Simulation summary

Sc6BiSb3As2 (C2/m) was studied in r²SCAN, where its colour CIELAB (L*) equals 71, its colour CIELAB (a*) equals 2, its colour CIELAB (b*) equals -3 and its colour CIELAB (C*) equals 4.
La2Al3Ge (P-6m2) was studied in r²SCAN, where its colour CIELAB (L*) equals 78, its colour CIELAB (a*) equals -3, its colour CIELAB (b*) equals 6 and its colour CIELAB (C*) equals 7.
Within r²SCAN, V3As2 (P4/m) is found to have a colour CIELAB (L*) of 75, a colour CIELAB (a*) of 2, a colour CIELAB (b*) of 2 and a colour CIELAB (C*) of 2.
LaInAs (P4/nmm) was studied in r2SCAN+rVV10, where its colour CIELAB (L*) equals 64, its colour CIELAB (a*) equals -2, its colour CIELAB (b*) equals -3 and its colour CIELAB (C*) equals 4.
Within r²SCAN, Pt5Sn (R32) is found to have a colour CIELAB (L*) of 82, a colour CIELAB (a*) of 1, a colour CIELAB (b*) of 6 and a colour CIELAB (C*) of 6.
ordered Mg1.5Zn2.5Ga (C2/c) was studied in r²SCAN, where its colour CIELAB (L*) equals 93, its colour CIELAB (a*) equals 0.00, its colour CIELAB (b*) equals 0.00 and its colour CIELAB (C*) equals 0.00.
La3PdPt3 (Imm2) was studied in r²SCAN, where its colour CIELAB (L*) equals 74, its colour CIELAB (a*) equals -2, its colour CIELAB (b*) equals -3 and its colour CIELAB (C*) equals 4.
W3Mo4Cr (P4/mmm) was studied in r²SCAN, where its colour CIELAB (L*) equals 81, its colour CIELAB (a*) equals -1, its colour CIELAB (b*) equals 1 and its colour CIELAB (C*) equals 1.
Within r²SCAN, HfPt2Ag (P4/mmm) is found to have a colour CIELAB (L*) of 77, a colour CIELAB (a*) of -6, a colour CIELAB (b*) of 1 and a colour CIELAB (C*) of 6.
Fe5Pt4 (I4/mmm) was studied in r²SCAN, where its colour CIELAB (L*) equals 82, its colour CIELAB (a*) equals 1, its colour CIELAB (b*) equals 2 and its colour CIELAB (C*) equals 2.
La2CuAu3 (Pmm2) was studied in r²SCAN, where its colour CIELAB (L*) equals 77, its colour CIELAB (a*) equals 9, its colour CIELAB (b*) equals 10 and its colour CIELAB (C*) equals 14.
Within r²SCAN, La2RuInC (P4/mmm) is found to have a colour CIELAB (L*) of 80, a colour CIELAB (a*) of 2, a colour CIELAB (b*) of 4 and a colour CIELAB (C*) of 5.
Within r²SCAN, Sc4SiTe2Se (P2/m) is found to have a colour CIELAB (L*) of 66, a colour CIELAB (a*) of 3, a colour CIELAB (b*) of 6 and a colour CIELAB (C*) of 7.
Within r²SCAN, Mg3Ag2Zn4 (C2/m) is found to have a colour CIELAB (L*) of 89, a colour CIELAB (a*) of 1, a colour CIELAB (b*) of -3 and a colour CIELAB (C*) of 3.
ScAsS (P4/nmm) was studied in r²SCAN, where its colour CIELAB (L*) equals 75, its colour CIELAB (a*) equals -3, its colour CIELAB (b*) equals 6 and its colour CIELAB (C*) equals 7.
Within r²SCAN, La2Pd4Sb3As (P-4m2) is found to have a colour CIELAB (L*) of 74, a colour CIELAB (a*) of -2, a colour CIELAB (b*) of 2 and a colour CIELAB (C*) of 2.
Within r2SCAN+U, Ba2FeReO6 (I4/mmm) is found to have a colour CIELAB (L*) of 46, a colour CIELAB (a*) of -8, a colour CIELAB (b*) of -5 and a colour CIELAB (C*) of 9.
Within r²SCAN, Nd5Si3C (P6_3/mcm) is found to have a colour CIELAB (L*) of 73, a colour CIELAB (a*) of -2, a colour CIELAB (b*) of 4 and a colour CIELAB (C*) of 4.
MgCuAu6 (P4/mmm) was studied in r²SCAN, where its colour CIELAB (L*) equals 82, its colour CIELAB (a*) equals 19, its colour CIELAB (b*) equals 14 and its colour CIELAB (C*) equals 23.
Ti4SiP (P4/mcc) was studied in r²SCAN, where its colour CIELAB (L*) equals 78, its colour CIELAB (a*) equals 1, its colour CIELAB (b*) equals 3 and its colour CIELAB (C*) equals 3.
Within r²SCAN, Hf2GeAs (R-3m) is found to have a colour CIELAB (L*) of 73, a colour CIELAB (a*) of -4, a colour CIELAB (b*) of -3 and a colour CIELAB (C*) of 5.
Within r2SCAN+rVV10, Y6As2Te3Se (C2/m) is found to have a colour CIELAB (L*) of 53, a colour CIELAB (a*) of 0.00, a colour CIELAB (b*) of -4 and a colour CIELAB (C*) of 4.
Within r²SCAN, Zr2Pd2Al (C2/c) is found to have a colour CIELAB (L*) of 77, a colour CIELAB (a*) of 1, a colour CIELAB (b*) of 9 and a colour CIELAB (C*) of 9.
V5Mn4Pd (P4/mmm) was studied in r²SCAN, where its colour CIELAB (L*) equals 76, its colour CIELAB (a*) equals 3, its colour CIELAB (b*) equals 0.00 and its colour CIELAB (C*) equals 3.
Within r²SCAN, Ba3Pd2Zn4 (C2/m) is found to have a colour CIELAB (L*) of 81, a colour CIELAB (a*) of 0.00, a colour CIELAB (b*) of 9 and a colour CIELAB (C*) of 9.
TiAl (Pmma) was studied in r²SCAN, where its colour CIELAB (L*) equals 77, its colour CIELAB (a*) equals 0.00, its colour CIELAB (b*) equals 1 and its colour CIELAB (C*) equals 1.
Mn2RhSi (I-4m2) was studied in r²SCAN, where its colour CIELAB (L*) equals 78, its colour CIELAB (a*) equals 0.00, its colour CIELAB (b*) equals 1 and its colour CIELAB (C*) equals 1.
LaPd6Si6 (Ibam) was studied in r²SCAN, where its colour CIELAB (L*) equals 76, its colour CIELAB (a*) equals -1, its colour CIELAB (b*) equals 2 and its colour CIELAB (C*) equals 2.
Mg2AuZn6 (C2/m) was studied in r²SCAN, where its colour CIELAB (L*) equals 86, its colour CIELAB (a*) equals 3, its colour CIELAB (b*) equals -2 and its colour CIELAB (C*) equals 4.
Within r²SCAN, LiMgPdSn-type VFeCoAl is found to have a colour CIELAB (L*) of 81, a colour CIELAB (a*) of -1, a colour CIELAB (b*) of -4 and a colour CIELAB (C*) of 4.
Within r2SCAN+rVV10, BaCaPtAl (R3m) is found to have a colour CIELAB (L*) of 80, a colour CIELAB (a*) of 1, a colour CIELAB (b*) of 5 and a colour CIELAB (C*) of 5.
Sr2MgNi3As4 (P-4m2) was studied in r²SCAN, where its colour CIELAB (L*) equals 57, its colour CIELAB (a*) equals 10, its colour CIELAB (b*) equals -13 and its colour CIELAB (C*) equals 16.